Simulation summary

O₆SrV₂ (space group C2/m) by r²SCAN shifted to the HSE06 gap → refractive index for 589 nm light polarised parallel to the b-axis 1.95, RI at 589 nm (4° from the c axis) 1.98, refractive index at 589 nm for light polarized almost perpendicular to the bc plane 2.08
C₃MnSc₃(001) surface (space group Cmcm), film 9.3 angstroms in thickness by PBEsol → DOS within ~0.2 eV of E_F 0.548 states/eV per atom
La₈P₃Se₅ (space group R-3m) by r²SCAN+rVV10 → shear elastic modulus 42.1 GPa, Young's modulus of elasticity 106 GPa, Poisson's ratio σ 0.27, ρ_calc 5.94 g/cc, bulk modulus under hydrostatic loading 75.7 GPa, universal anisotropy factor A_U 1.6
Ag₃La₂Ni₂ (space group C2/m) by r²SCAN → La 5d partial density of states at the Fermi level per eV per La atom 0.60, La 4f partial density of states at the Fermi level per eV per La atom 0.068, Ni 3d partial density of states at the Fermi level per eV per Ni atom 0.41, Ag 4d partial density of states at the Fermi level per eV per Ag atom 0.032
AsSbSnZn (space group Cc) by r²SCAN + SOC (remark: The undoped crystal's own electrons and holes change the coefficient by 10 μV/K or more up to 10¹⁸ per cm³ at 300 K, up to 10¹⁹ at 600 K and up to 10¹⁹ at 900 K, and the second set's often at heavier doping and lower temperature too. Those values, of which some even have their sign reversed, hang on the gap, and on giving electrons and holes the same relaxation time. r2SCAN usually makes a gap too narrow. HSE06 gives these bands a gap of 0.45 eV) → S (undoped, third-best conducting axis, 300 K) -187 μV K⁻¹, S (undoped, third-best conducting axis, 600 K) -142 μV K⁻¹, S (undoped, third-best conducting axis, 900 K) -151 μV K⁻¹
Be₆S₈Si (space group P-42m), temperature: 300 by Boltzmann equation in PET-MAD, on a structure that the potential relaxed and DFT didn't → mean phonon thermal conductivity κ_ph at room temperature from the Peierls-Boltzmann equation with a learned interatomic potential 31.01 W/m·K, mean lattice contribution to the thermal conductivity at room temperature with all elements monoisotopic (Boltzmann equation, machine-learnt potential) 32.94 W/m·K, average phonon linewidth-to-frequency ratio at room temperature from the Boltzmann transport equation with a machine-learned interatomic potential 0.37 %, κ_C/(κ_P + κ_C) at room temperature (phonon BTE, ML potential) 2.46 %, 4-phonon scattering normalised by total scattering for heat-transporting modes at room temperature (phonon Boltzmann equation, MLFF) 4.6 %, Λ at κ_cum/κ_L = 0.5 (MLP-based phonon BTE, 300 K) 101.6 nm
CsTmO2 (space group R-3m) by PBEsol+U → magnetization M 0.5 μB/atom
BeCdHgS₃ (space group P3m1) by PET-OMat-S (machine-learned potential) (remark: without LO-TO splitting) → highest-frequency Γ mode without LO–TO splitting 594 cm^-1